DFT results

crystal, symmetry, functional, result
LiBa₃SrBi₃O₁₂, "R3̄m, no. 166", HSE06, "unit cell volume (hexagonal axes, Z = 3) 902.9 Å³; volume per atom 15.05 Å³"
ZrNi₅P, "P4/mmm, no. 123", r²SCAN, unit cell volume 86.73 Å³; number of formula units Z 1; volume per atom 12.39 Å³
rock-salt lithium chloride, -, PBE, unit cell volume (Z = 4) 136.6 Å³
TiTaVO₆, "Pc, no. 7", r2SCAN+U, unit cell volume 387.0 Å³; number of atoms in the cell 36
TeP₂O₆F₂, "P3̄, no. 147", rev-vdW-DF2, unit cell volume 158.4 Å³; number of atoms in the cell 11
Al₂ZrS₅, "P3m1, no. 156", r2SCAN+rVV10, unit cell volume (8 atoms) 167.0 Å³; volume per atom 20.88 Å³
CoBO₃, "R3̄c, no. 167", r²SCAN, unit cell volume (hexagonal axes) 234.0 Å³; number of atoms in the cell 30; volume per atom 7.800 Å³
Cs₂RbTaS₄, "P2₁2₁2₁, no. 19", HSE06, unit cell volume 1151 Å³; number of atoms in the cell 32; volume per atom 35.97 Å³
Ti₅Re₄Hg₃, "P4/mmm, no. 123", r2SCAN+rVV10, unit cell volume 199.4 Å³; number of atoms in the cell 12; volume per atom 16.62 Å³
Cd₂ZnTe₂Se, "Cmc2₁, no. 36", r2SCAN+rVV10, unit cell volume (Z = 4) 721.9 Å³
calcium nitride chloride (Ca₂NCl), "R3̄m, no. 166", r²SCAN, "unit cell volume (hexagonal axes, 12 atoms) 227.2 Å³; volume per atom 18.93 Å³"
In₂Ga₂AlP₅, "R3m, no. 160", PBEsol, unit cell volume (hexagonal axes) 665.7 Å³; number of formula units Z 3
HfZr₄C₄, "C2/m, no. 12", r²SCAN, unit cell volume 259.9 Å³; number of formula units Z 2
Ru₃CN₂, "Amm2, no. 38", PET-OMat-S (machine-learned potential), unit cell volume 129.9 Å³; number of formula units Z 2
Al2GeTe, I-42d, r2SCAN+rVV10, unit cell volume 424.0 Å³; number of formula units Z 4
Hf3ScP4, P3m1, HSE06, unit cell volume 145.0 Å³; number of formula units Z 1
ZnBi, Pbca, LDA, unit cell volume 405.5 Å³; number of formula units Z 8
Y₈CAs₄S₃, "R3̄m, no. 166", r²SCAN, unit cell volume (hexagonal axes) 1072 Å³; number of atoms in the cell 48
Ba₂ZrTiO₆, "P4/mmm, no. 123", PBEsol, unit cell volume (10 atoms) 136.5 Å³
LiAgAl₂Te₄, "I4̄, no. 82", HSE06+D3, unit cell volume 456.6 Å³; number of formula units Z 2; volume per atom 28.54 Å³
Sc12Cu6Ag, Im-3, r²SCAN, unit cell volume 750.1 Å³; number of formula units Z 2
Hg-1212 (Hg-1212), -, r2SCAN+U, unit cell volume 192.0 Å³; number of atoms in the cell 12
MgZnO₂, "P6₃mc, no. 186", PBEsol, unit cell volume (8 atoms) 94.95 Å³
CrMo₃C₂N₂, "P3m1, no. 156", PBEsol, unit cell volume 76.00 Å³; number of atoms in the cell 8; volume per atom 9.499 Å³
Ba2CuWO6, Fm-3m, PBEsol, unit cell volume (40 atoms) 528.4 Å³
ErHBr₂, "R3m, no. 160", r2SCAN+rVV10, "unit cell volume (hexagonal axes, Z = 3) 256.6 Å³"
1T-Lu2CCl2, P-3m1, LDA, unit cell volume 94.87 Å³; number of atoms in the cell 5; volume per atom 18.97 Å³
Sc6CrRh5, Immm, r²SCAN, unit cell volume (24 atoms) 406.1 Å³
FrNa₂TaO₄, "I4̄2m, no. 121", LDA, unit cell volume 277.8 Å³; number of atoms in the cell 16
Rb₂Sb₄S₇, "P2₁/c, no. 14", HSEsol, unit cell volume 727.2 Å³; number of atoms in the cell 26; volume per atom 27.97 Å³
RbLi₃S₂, "C2/m, no. 12", HSE06, unit cell volume 495.1 Å³; number of atoms in the cell 24; volume per atom 20.63 Å³
NaCl-type plutonium monosulfide, -, PBE, unit cell volume (8 atoms) 178.1 Å³